1. dipalladium silicide [R-3m, #166]: DFT-r2SCAN formation energy from the elements -0.60 eV/atom; vs experimental value: Pd2Si (P-62m): formation enthalpy = -240 kJ/mol (298 K)